First-principles data

crystal & space group & functional & total spin moment (SOC included) [μB per formula unit] \\
\hline
Ti5Ru4Ir & P4/mmm & r²SCAN & 0.00 \\
AlAuBa$_{2}$ & #160 & r²SCAN+rVV10 & 0.65 \\
O$_{12}$Rb$_{2}$Sb$_{3}$U & #166 & r²SCAN & 0.69 \\
Se$_{2}$Te$_{4}$V$_{3}$ & #12 & r²SCAN+rVV10 & 4.64 \\
Ba$_{4}$Ga$_{3}$Ir$_{2}$ & #12 & r²SCAN & 0.58 \\
Hf5Fe3 & P4/mmm & r²SCAN & 3.99 \\
IrSc$_{6}$Sn$_{2}$ & #189 & r²SCAN & 2.42 \\
Ti5Al2Sn & I4/mcm & r²SCAN & 2.14 \\
Sc3ZrIr & C2/m & r²SCAN & 0.42 \\
Th7Te12 & P-6 & r²SCAN+rVV10 & 0.28 \\
Cs$_{2}$F$_{8}$KPb & #10 & r²SCAN & 1.00 \\